InSe$_4$Sn$_3$ (space group No. 123) by r²SCAN+rVV10 -> conventional cell volume 210.7 Å³, number of atoms in the cell 8
CaZn$_5$ (space group No. 216) by DFT (PBE) -> unit-cell volume (Z = 4) 429.2 Å³
Pu5AgHg2 (space group Cmcm) by DFT (r2SCAN) -> volume of the unit cell 877.4 Å³, number of formula units Z 4, volume per atom 27.42 Å³
Mg$_{14}$NaNb (space group No. 187) by DFT (PBEsol) -> unit cell volume (16 atoms) 353.8 Å³
SnV4O12 (space group P2/c) by hybrid DFT (HSE06) -> volume of the unit cell 475.3 Å³, number of formula units Z 2
HgSe$_2$Zn (space group No. 156) by MACE-MPA-0+D3(BJ) (machine-learned potential) -> unit cell volume 312.1 Å³, number of atoms in the cell 12, volume per atom 26.01 Å³
Lu$_2$Si$_4$Ta$_2$Ti (space group No. 62) by DFT (r2SCAN) -> unit cell volume 617.4 Å³, number of atoms in the cell 36
AsBaHgK (space group No. 216) by r²SCAN+rVV10 -> volume of the unit cell (Z = 4) 501.6 Å³
silyl chloride (SiH$_3$Cl) (space group No. 36) by r²SCAN+D4 -> unit-cell volume 321.2 Å³, number of atoms in the cell 20
bcc titanium by DFT (PBEsol) -> cell volume 32.87 Å³, number of atoms in the cell 2
CoO$_6$SbSr$_2$ (space group No. 2) by r²SCAN+U -> unit cell volume (Z = 1) 123.9 Å³
HfO$_4$Sn (space group No. 119) by mBEEF -> volume of the conventional unit cell (12 atoms) 165.5 Å³
AlBCr$_2$ (space group No. 194) by DFT (PBEsol) -> unit-cell volume (8 atoms) 89.10 Å³, volume per atom 11.14 Å³
As$_2$B$_2$GaN (space group No. 156) by DFT-LDA -> unit cell volume (6 atoms) 77.41 Å³, volume per atom 12.90 Å³
NbTaMo2 (space group Fm-3m) by DFT (PBE) -> conventional cell volume 270.7 Å³, number of atoms in the cell 16
Cd4ZnSTe4 (space group R3m) by DFT (r2SCAN) -> unit-cell volume (hexagonal axes) 954.1 Å³, number of formula units Z 3
Ru$_3$SnZn$_2$ (space group No. 164) by PET-OMat-S (machine-learned potential) -> unit cell volume (Z = 1) 89.34 Å³
BaO$_6$Ti$_3$ (space group No. 123) by DFT (PBEsol) -> unit cell volume (10 atoms) 117.1 Å³
BCaGaO$_6$Sn (space group No. 146) by SevenNet-0 (machine-learned potential) -> volume of the conventional unit cell (hexagonal axes) 375.7 Å³, number of atoms in the cell 30
SeTe$_7$TiZr$_3$ (space group No. 6) by rVV10 -> unit-cell volume 358.2 Å³, number of formula units Z 1
In$_3$PSb$_2$ (space group No. 156) by DFT (r2SCAN) -> conventional cell volume 383.4 Å³, number of atoms in the cell 12
AlCo$_3$ (space group No. 59) by DFT (PBEsol) -> volume of the unit cell 87.37 Å³, number of atoms in the cell 8
Al$_4$BaPbS$_8$ (space group No. 89) by DFT (PBEsol) -> cell volume 329.4 Å³, number of atoms in the cell 14
zinc tin trioxide (ZnSnO$_3$) (space group No. 12) by r²SCAN+rVV10 -> cell volume V 244.4 Å³, number of formula units Z 4
Al$_6$TiW (space group No. 12) by DFT (r2SCAN) -> conventional cell volume 241.7 Å³, number of atoms in the cell 16
Al$_3$Ir$_4$Ti (space group No. 139) by DFT (r2SCAN) -> unit cell volume (Z = 2) 221.7 Å³, volume per atom 13.86 Å³
Ag$_2$Ga$_3$Zn$_6$ (space group No. 2) by DFT (r2SCAN) -> conventional cell volume (11 atoms) 173.9 Å³, volume per atom 15.81 Å³
Er$_2$Mo$_3$Si$_4$ (space group No. 14) by DFT (r2SCAN) -> volume of the conventional unit cell (Z = 2) 296.5 Å³
HfO$_2$SSn (space group No. 123) by DFT (PBEsol) -> volume of the unit cell 85.07 Å³, number of formula units Z 1
InB31N32 (space group Imm2) by HSE06+D3 -> cell volume V (128 atoms) 1157 Å³
K$_2$MgSe$_4$Sn (space group No. 82) by DFT (r2SCAN) -> cell volume (16 atoms) 509.0 Å³
IrO$_{12}$RhY$_5$ (space group No. 5) by SevenNet-0 (machine-learned potential) -> volume of the unit cell 512.6 Å³, number of formula units Z 2